Compound & Symmetry & Case & Theory & Remark & Result \\
\hline
Na$_{2}$Zn(PO$_{4}$)(OH) & P2$_{1}$/c & - & DFT-r2SCAN & - & elastic constant (C46) -0.3 GPa \\
cubic ErSb(100) deposited on tetragonal GeO$_{2}$(100) & - & - & r²SCAN+rVV10 & this method failed a lab check: work of separation & work of separation 1.32 J/m² \\
La$_{2}$Cu$_{4}$Ga$_{3}$Si & P-4m2 & - & DFT-r2SCAN & - & nearest neighbours (Cu–Ga) 2.45 Å; nearest neighbours (Cu–Si) 2.45 Å; nearest neighbours (La–Ga) 3.25 Å \\
K2CuMgCl5 & Cmc21 & - & r²SCAN+rVV10 & - & field gradient Vzz (Cu) 8.37 ×10²¹ V/m²; field gradient's asymmetry (Cu) 0.25; quadrupole coupling size (Cu) 44.5 MHz; highest NQR line (Cu) 22.5 MHz; field gradient Vzz (Mg) -0.83 ×10²¹ V/m²; field gradient's asymmetry (Mg) 0.75 \\
Mn$_{5}$Fe$_{2}$Pt$_{7}$ & P4/mmm & - & DFT-PBEsol & not the ground state & volume 14 Å³/atom \\
wolframite-type indium tantalate & - & (001) in-plane biaxial strain of +0.5% & HSE06+BSE & - & binding energy of the lowest direct exciton 0.538 eV; energy of the lowest bright exciton 4.977 eV; refractive index at 589 nm with excitons 2.236 \\
BaY4Ge3Si2O17 & P21/m & - & DFT-HSE06 & - & volume 14 Å³/atom \\
YbZn2P2 & P-3m1 & - & DFT-r2SCAN & - & percent change of axes for 1 percent of volume (a) 0.30; percent change of axes for 1 percent of volume (c) 0.40 \\
La$_{2}$CoGaO$_{6}$ & R-3 & - & r²SCAN+U & - & electron effective mass 1.10 m_e \\
InAl3B4As8 & Cm & P substituting for As (site 7 of 8), 1 in 24 & PBEsol+D3(BJ) & - & density of states within about 0.4 eV of the Fermi level 0.092 states/eV per atom \\
Bi$_{4}$Te$_{5}$ & P2$_{1}$/m & - & r²SCAN+rVV10 & - & magnetic moment 0.0 μB/atom \\
Co4Zn3Sn & I4/mmm & - & SevenNet-0 (machine-learned potential) & - & shear modulus (Hill average) 46.22 GPa; Young's modulus (Hill average) 126.5 GPa; elastic constant C11 260.0 GPa; elastic constant C12 82.37 GPa; elastic constant C13 147.0 GPa; elastic constant C33 176.7 GPa \\
ErAgS$_{2}$ & I4$_{1}$md & - & r²SCAN with spin–orbit coupling & - & undoped Seebeck coefficient (900 K) -146 μV/K \\
Cs$_{2}$MgBr$_{4}$ & P2$_{1}$/m & - & r²SCAN+rVV10 & - & volume 38 Å³/atom \\
Mg$_{2}$MnAu$_{9}$ & P4/mmm & - & DFT-r2SCAN & - & mean Bader basin volume (Mg) 5.6 Å³; mean Bader basin volume (Mn) 11.3 Å³; mean Bader basin volume (Au) 20.5 Å³ \\
Fe$_{6}$GeSi & P4/mmm & (001) face, top layer half a plane of FeGe, then 2 Fe & DFT-r2SCAN & - & work function 4.3 eV \\